Calculated properties

Calculations on CoPd2IrGe8 (C2) with DFT-LDA yield a mean density of states in a window of roughly ±0.4 eV centred on EF of 0.309 states/eV per atom.
With r2SCAN meta-GGA, we obtain for Ga substituting for Sn in SnSi3CGe3 (R3m) (1 in 4) a mean density of states in a window of roughly ±0.4 eV centred on EF of 0.106 states/eV per atom.
Calculations on CoNi3Cu4 (P4mm) with r2SCAN meta-GGA yield a mean density of states in a window of roughly ±0.4 eV centred on EF of 0.648 states/eV per atom, a spin polarisation in the vicinity of the Fermi level of -53.16 % and a largest local magnetic moment (spin contribution) of 2.006 μ_B.
Calculations on MgPt7Sb2P2 (C2/m) with HSE12s yield a mean density of states in a window of roughly ±0.4 eV centred on EF of 0.342 states/eV per atom.
Calculations on ZrFe6P4 (P-6m2) with revTPSS yield a mean density of states in a window of roughly ±0.4 eV centred on EF of 0.650 states/eV per atom.
With N12-SX, we obtain for HfZr3Se6Te2 (P3m1) a mean density of states in a window of roughly ±0.4 eV centred on EF of 0.124 states/eV per atom.
With optB88-vdW, we obtain for a neutral Hf-on-Nb antisite in HfTa4Nb2C7 (P-1) (28-atom cell) a mean density of states in a window of roughly ±0.4 eV centred on EF of 0.295 states/eV per atom.
With DFT (PBEsol), we obtain for La3FeNiAu2 (Cm) (remark: not the ground state) a mean density of states in a window of roughly ±0.4 eV centred on EF of 0.937 states/eV per atom, a spin polarisation in the vicinity of the Fermi level of -25.34 %, a highest zone-center phonon frequency of the computed cell of 272.3 cm^-1, a largest local magnetic moment (spin contribution) of 1.879 μ_B and an E_mix (ref. La3Ni2Au2 and La3Fe2Au2, both C2/m) of 34.74 meV atom⁻¹.
Calculations on CaAg6Al6 (C2/m) with r2SCAN+SOC yield a mean density of states in a window of roughly ±0.4 eV centred on EF of 0.269 states/eV per atom.
Calculations on a neutral vacancy on the S sublattice (v_S) (next to 1 V and 2 W) in NbWV2S8 (Pmm2) (24-site supercell) with HSE06+D3(BJ) yield a mean density of states in a window of roughly ±0.4 eV centred on EF of 0.142 states/eV per atom, a spin polarisation in the vicinity of the Fermi level of -60.48 %, a cell spin magnetic moment of 5.998 μ_B and a largest local magnetic moment (spin contribution) of 1.447 μ_B.
Calculations on a neutral O interstitial in MgIrO4 (P21/c) (24-atom cell) with r2SCAN meta-GGA yield a mean density of states in a window of roughly ±0.4 eV centred on EF of 0.604 states/eV per atom.
Calculations on HfCo2Ag (P4/mmm) with DFT (PBEsol) yield a mean density of states in a window of roughly ±0.4 eV centred on EF of 0.792 states/eV per atom, a spin polarisation in the vicinity of the Fermi level of -61.11 %, a highest zone-center phonon frequency of the computed cell of 249.3 cm^-1 and a largest local magnetic moment (spin contribution) of 0.509 μ_B.
With AM05, we obtain for Ag5Sn (R32) a mean density of states in a window of roughly ±0.4 eV centred on EF of 0.279 states/eV per atom.
Calculations on NiAlIn (F-43m) with HISS (remark: doubtful) yield a mean density of states in a window of roughly ±0.4 eV centred on EF of 0.296 states/eV per atom.
Calculations on Ti2ZrMoS8 (P2/m) (uniaxial strain ε = -0.75% along [100]) with HSE06 hybrid DFT yield a mean density of states in a window of roughly ±0.4 eV centred on EF of 0.105 states/eV per atom, a spin polarisation in the vicinity of the Fermi level of 77.95 % and a largest local magnetic moment (spin contribution) of 1.490 μ_B.
With HSE06 hybrid DFT, we obtain for LaY3As4 (Cmmm) a mean density of states in a window of roughly ±0.4 eV centred on EF of 0.062 states/eV per atom.
Calculations on Hg4O2TeS (Cm) with DFT (PBEsol) yield a mean density of states in a window of roughly ±0.4 eV centred on EF of 0.154 states/eV per atom and a highest zone-center phonon frequency of the computed cell of 470.1 cm^-1.
Calculations on the neutral H interstitial (H_i) in Ca2Pt3Zn (R-3m) (24-site supercell) with vdW-DF-cx yield a mean density of states in a window of roughly ±0.4 eV centred on EF of 0.336 states/eV per atom.
With HISS, we obtain for a neutral vacancy on the Mg sublattice (VMg) (site 3 of 3) in SrCa2Mg9 (R-3m) (48-site supercell) a mean density of states in a window of roughly ±0.4 eV centred on EF of 0.493 states/eV per atom.
With EV93, we obtain for UIrSi (Pnma) (+0.5% biaxial strain in the (001) plane) a mean density of states in a window of roughly ±0.4 eV centred on EF of 1.487 states/eV per atom, a spin polarisation in the vicinity of the Fermi level of 49.64 % and a largest local magnetic moment (spin contribution) of 1.409 μ_B.
With DFT (PBEsol), we obtain for a Ga substitutional on Al (GaAl) in Ti8Al2CN5 (P-3m1) (Ga doping level: 16.7%) a mean density of states in a window of roughly ±0.4 eV centred on EF of 0.342 states/eV per atom.
With r2SCAN+SOC, we obtain for a neutral vacancy on the S sublattice (VS) (site 2 of 2) in Y8CSe3S4 (R-3m) (32-site supercell) a mean density of states in a window of roughly ±0.4 eV centred on EF of 0.370 states/eV per atom.
Calculations on Cu2ZnGeS4 (Ama2) (-0.75% (100) biaxial strain) with AM05 yield a mean density of states in a window of roughly ±0.4 eV centred on EF of 0.317 states/eV per atom.
With WC, we obtain for HfZrTiN3 (P2/m) a mean density of states in a window of roughly ±0.4 eV centred on EF of 0.352 states/eV per atom.
Calculations on Ca2Pd4InSb3 (P-4m2) with r2SCAN+rVV10+SOC yield a mean density of states in a window of roughly ±0.4 eV centred on EF of 0.467 states/eV per atom.
With DFT (PBEsol), we obtain for Cu2MgSnS3Se (Cc) (remark: doubtful: the average over energy may be far from the value at the Fermi level itself, and can even change the other way) a mean density of states in a window of roughly ±0.4 eV centred on EF of 0.280 states/eV per atom.
With r2SCAN+SOC, we obtain for a Mo substitutional on Nb (MoNb) in Nb2C (Pbcn) (1 in every 16 substituted) a mean density of states in a window of roughly ±0.4 eV centred on EF of 0.422 states/eV per atom.
With HSE06 hybrid DFT, we obtain for a Pb substitutional on Sb (PbSb) in Zr6RhSb2 (P31m) (1 in every 6 substituted) a mean density of states in a window of roughly ±0.4 eV centred on EF of 0.612 states/eV per atom.
Calculations on HfNb3PdIn (P1) with r2SCAN meta-GGA yield a mean density of states in a window of roughly ±0.4 eV centred on EF of 0.762 states/eV per atom.
Calculations on Yb4SiSe3 (Fmmm) with HSE06 hybrid DFT yield a mean density of states in a window of roughly ±0.4 eV centred on EF of 0.731 states/eV per atom.
With optPBE-vdW, we obtain for an Os substitutional on Fe (OsFe) (site 1 of 5) in Fe11Si (C2/m) (1 in every 33 substituted) a mean density of states in a window of roughly ±0.4 eV centred on EF of 0.968 states/eV per atom, a spin polarisation in the vicinity of the Fermi level of 9.53 %, a cell spin magnetic moment of 69.93 μ_B and a largest local magnetic moment (spin contribution) of 2.368 μ_B.
Calculations on a Li substitutional on Cu (LiCu) in Pd2CuAs (Fm-3m) (1 in every 8 substituted) with r2SCAN+SOC yield a mean density of states in a window of roughly ±0.4 eV centred on EF of 0.401 states/eV per atom.